DFT-HSE06 run on cubic AlCu2Pt (F-43m) finished: unit cell volume (16 atoms) = 212.3 Å³, volume per atom = 13.27 Å³
DFT-r2SCAN run on rhombohedral CsBrF6 (R-3) finished: unit-cell volume (hexagonal axes, 24 atoms) = 430.8 Å³
SevenNet-l3i5 (machine-learned potential) run on orthorhombic TiHf2CN2 (Imm2) finished: cell volume (Z = 2) = 136.2 Å³, volume per atom = 11.35 Å³
DFT (LDA) run on Ba3Cr2O8 (R-3m) finished: unit cell volume (hexagonal axes, Z = 3) = 571.0 Å³
DFT-PBEsol run on cubic InNi4Li (F-43m) finished: cell volume V (24 atoms) = 299.8 Å³, volume per atom = 12.49 Å³
r2SCAN+U run on monoclinic Cr3CsTeO8 (C2/m) finished: unit cell volume = 450.8 Å³, number of formula units Z = 2
PET-OMat-S (machine-learned potential) run on monoclinic Si4Ge3Sn (Cm) finished: volume of the conventional unit cell = 372.6 Å³, number of formula units Z = 2, volume per atom = 23.29 Å³
HISS run on tetragonal Ru2LaSrGe2 (P4mm) finished: volume of the unit cell = 137.2 Å³, number of formula units Z = 1, volume per atom = 22.87 Å³
DFT-PBE run on cubic Cd2AgAu (Fm-3m) finished: unit-cell volume (Z = 4) = 309.3 Å³
MACE-MPA-0+D3(BJ) (machine-learned potential) run on MgIn2Se4 (Fd-3m) finished: unit cell volume (56 atoms) = 1434 Å³, volume per atom = 25.61 Å³
r2SCAN+U run on Rb3Cu2F6 (I4/mmm) finished: conventional cell volume (22 atoms) = 369.6 Å³
r2SCAN+rVV10 run on Ba2SbAs (Cmcm) finished: cell volume = 579.4 Å³, number of formula units Z = 4
DFT-r2SCAN run on hexagonal In6Ni4Ca (P-6m2) finished: unit cell volume = 205.1 Å³, number of formula units Z = 1
r2SCAN+rVV10 run on monoclinic FeS2C2N2 (C2/m) finished: unit-cell volume = 229.7 Å³, number of formula units Z = 2
PET-OMAD-S (machine-learned potential) run on rhombohedral MoV3Ta2 (R-3m) finished: unit cell volume (hexagonal axes) = 271.7 Å³, number of atoms in the cell = 18
DFT-HSE06 run on monoclinic V2MoTaC2 (Pm) finished: cell volume = 70.57 Å³, number of atoms in the cell = 6, volume per atom = 11.76 Å³
BLYP run on orthorhombic HfZnCuLiS4 (P222) finished: cell volume V (Z = 1) = 176.1 Å³
r2SCAN+rVV10 run on monoclinic C10H11MnO3 (P21/m) finished: conventional cell volume (Z = 2) = 470.0 Å³
DFT-r2SCAN run on La5Se4S (I4/mmm) finished: unit cell volume = 557.9 Å³, number of formula units Z = 2
DFT-r2SCAN run on orthorhombic AlInSc2N4 (Cmmm) finished: unit cell volume = 176.0 Å³, number of formula units Z = 2
DFT-r2SCAN run on monoclinic Al5Nb (C2/m) finished: conventional cell volume (Z = 2) = 193.8 Å³, volume per atom = 16.15 Å³
DFT-r2SCAN run on Fe2P-type Pt2Ge (P-62m) finished: unit cell volume (9 atoms) = 139.2 Å³
DFT-r2SCAN run on monoclinic Ga2Pt2Pd3 (C2/m) finished: cell volume = 208.3 Å³, number of atoms in the cell = 14, volume per atom = 14.88 Å³
DFT (LDA) run on monoclinic Zr2O2STe (P21) finished: cell volume V = 196.5 Å³, number of formula units Z = 2, volume per atom = 16.38 Å³
r2SCAN+U+rVV10 run on monoclinic CuSiO3 (P2/m) finished: volume of the unit cell (Z = 6) = 356.4 Å³, volume per atom = 11.88 Å³
r2SCAN+rVV10 run on hexagonal GeSiO4 (P63mc) finished: volume of the conventional unit cell = 223.8 Å³, number of formula units Z = 2
DFT-PBEsol run on rock-salt GeC (Fm-3m) finished: unit-cell volume = 81.87 Å³, number of formula units Z = 4
DFT-r2SCAN run on monoclinic RhLa3Se2 (C2/m) finished: unit cell volume (24 atoms) = 683.8 Å³, volume per atom = 28.49 Å³
r2SCAN+U run on monoclinic NiMgP2O7 (C2) finished: cell volume V = 233.0 Å³, number of atoms in the cell = 22, volume per atom = 10.59 Å³
r2SCAN+rVV10 run on triclinic PuSe2I2 (P-1) finished: volume of the conventional unit cell = 349.7 Å³, number of formula units Z = 2
optB86b-vdW run on hexagonal Co6MoTi (P-6m2) finished: cell volume (Z = 1) = 89.51 Å³
DFT-PBEsol run on trigonal MoCrN2 (P-3m1) (remark: doubtful) finished: unit cell volume (Z = 1) = 35.55 Å³, volume per atom = 8.887 Å³